Computed values

* monoclinic CuNiRh6 [#12]: HSE06 volume of the conventional unit cell (16 atoms) 211.1 Å³, volume per atom 13.19 Å³
* PdTaF6 [C2/m]: r²SCAN+D3(BJ) conventional cell volume 236.7 Å³, number of atoms in the cell 16
* CsCO3 [R-3c]: MACE-MPA-0 (machine-learned potential) (remark: doubtful: it relaxed to a cell whose proportions differ from the given one's by over 8%) unit cell volume (hexagonal axes, 30 atoms) 700.2 Å³
* hexagonal K7Nb4Se12 [#189]: r²SCAN+rVV10 unit cell volume 662.6 Å³, number of formula units Z 1